Computed values

Calculations on triclinic AlC3NH8Cl2 [No. 2] with HSE yield a computed energy gap of 7.00 eV.
With r²SCAN, we obtain for MoP [P-6m2] a bare plasma frequency ω_pl of 5.51 eV, a root-mean-square Fermi velocity of 6.73 ×10⁵ m/s, an interconnect figure of merit ρλ of 11.4 ×10⁻¹⁶ Ω m², a lowest plasma frequency ω_p of 5.21 eV, a maximum plasma frequency of 6.06 eV and a best-axis ρλ of 9.17 ×10⁻¹⁶ Ω m².
Calculations on tetragonal BiHfGe2O8 [No. 119] with r²SCAN yield a bare plasma frequency ω_pl of 2.42 eV, a root-mean-square Fermi velocity of 3.75 ×10⁵ m/s, an interconnect figure of merit ρλ of 33.6 ×10⁻¹⁶ Ω m², a lowest plasma frequency ω_p of 0.33 eV, a maximum plasma frequency of 2.95 eV and a best-axis ρλ of 22.5 ×10⁻¹⁶ Ω m².
Calculations on Au2Se [Pn-3m] with r²SCAN+rVV10 yield a pressure coefficient of the band gap dE_g/dP of 81.5 meV/GPa, a computed volume deformation potential of the band gap a_V of -5.60 eV, a computed hydrostatic deformation potential of the lowest direct gap (dE/d ln V) of -5.60 eV and an inverse volume compressibility of 68.7 GPa.
With r²SCAN+rVV10, we obtain for monoclinic Cs2Ce2PaS6 [No. 12] a m_e* of 12.00 m_e.
With HSE, we obtain for a neutral copper-on-rhodium antisite defect in tetragonal RhCu [No. 141] (32-atom host supercell, Cu-rich regime) (remark: doubtful: it includes the strain energy of another functional's geometry) a defect formation energy of 0.09 eV.
With r²SCAN+rVV10, we obtain for a (20-1)-oriented surface of monoclinic GeSi2As3 [No. 12] (As-terminated, with 2 As beneath) a specific surface energy of 0.15 J m-2.
With r²SCAN, we obtain for MnRuAl2 [Fm-3m] a spectral width of the hyperbolic region of 0.00 eV, a C* value in CIELAB colour space of 6, a lightness in CIE L*a*b* colour space of 72, a CIELAB a* of -2, a b* component in CIE L*a*b* color space of 5 and a smallest eigenvalue of the plasma frequency tensor of 4.73 eV.